Computed values

formula	symmetry	functional	distance to the next valence band of its spin [eV]
CoCaF4	Cmmm	r2SCAN+U	0.13
UCdF6	Fm-3m	r2SCAN+U	0.20